At the r2SCAN+U level, Ca2NiRuO6 (No. 12) shows a size of the Ni NMR quadrupolar coupling C<sub>Q</sub> of 1.46 MHz, a highest nuclear quadrupole resonance frequency of nickel of 0.792 MHz, a ruthenium electric field gradient (V<sub>zz</sub>) of 3.52 ×10²¹ V/m², an EFG asymmetry (Ru) of 0.13, a size of the Ru NMR quadrupolar coupling C<sub>Q</sub> of 39.1 MHz and a highest nuclear quadrupole resonance frequency of ruthenium of 11.7 MHz.